Simulation summary

Compound	Symmetry	Theory	Result
CaAu5In	I-4m2	DFT-r2SCAN	interband ε2 (0.5 eV) 56; interband ε2 (0.75 eV) 59; interband ε2 (1 eV) 42; interband ε2 (1.25 eV) 30; interband ε2 (1.5 eV) 26; interband ε2 (2 eV) 21
Ru5Zr4Y	P4/mmm, no. 123	DFT-r2SCAN	interband ε2 (0.5 eV) 25; interband ε2 (0.75 eV) 28; interband ε2 (1 eV) 25; interband ε2 (1.25 eV) 26; interband ε2 (1.5 eV) 30; interband ε2 (2 eV) 21
Bi3In2Mg2	P-1, no. 2	r²SCAN+rVV10	interband ε2 (0.5 eV) 71; interband ε2 (0.75 eV) 52; interband ε2 (1 eV) 40; interband ε2 (1.25 eV) 30; interband ε2 (1.5 eV) 29; interband ε2 (2 eV) 22
HfZr2Au	P4mm	DFT-r2SCAN	interband ε2 (0.5 eV) 79; interband ε2 (0.75 eV) 55; interband ε2 (1 eV) 42; interband ε2 (1.25 eV) 40; interband ε2 (1.5 eV) 32; interband ε2 (2 eV) 27
Ga4Zn4Sc3	Immm, no. 71	DFT-r2SCAN	interband ε2 (0.5 eV) 55; interband ε2 (0.75 eV) 32; interband ε2 (1 eV) 27; interband ε2 (1.25 eV) 23; interband ε2 (1.5 eV) 21; interband ε2 (2 eV) 20
VFeIrGa	F-43m	DFT-r2SCAN	interband ε2 (3 eV) 19; interband ε2 (5 eV) 12
ZnPt3Zr2	P4mm, no. 99	DFT-r2SCAN	interband ε2 (0.5 eV) 15; interband ε2 (0.75 eV) 8.9; interband ε2 (1 eV) 11; interband ε2 (1.25 eV) 16; interband ε2 (1.5 eV) 16; interband ε2 (2 eV) 15
VTiSi2As2	P4mm, no. 99	DFT-r2SCAN	interband ε2 (0.5 eV) 17; interband ε2 (0.75 eV) 20; interband ε2 (1 eV) 21; interband ε2 (1.25 eV) 15; interband ε2 (1.5 eV) 16; interband ε2 (2 eV) 24
Mg3FeAl9Si5	P-62m	DFT-r2SCAN	interband ε2 (0.5 eV) 41; interband ε2 (0.75 eV) 55; interband ε2 (1 eV) 47; interband ε2 (1.25 eV) 42; interband ε2 (1.5 eV) 29; interband ε2 (2 eV) 28
Sc2CuGa2	C2/m	DFT-r2SCAN	interband ε2 (3 eV) 9.7; interband ε2 (5 eV) 11
GaMoTa	I4mm, no. 107	DFT-r2SCAN	interband ε2 (0.5 eV) 11; interband ε2 (0.75 eV) 22; interband ε2 (1 eV) 30; interband ε2 (1.25 eV) 34; interband ε2 (1.5 eV) 31; interband ε2 (2 eV) 26
CrMoWV	F-43m, no. 216	DFT-r2SCAN	interband ε2 (3 eV) 26; interband ε2 (5 eV) 17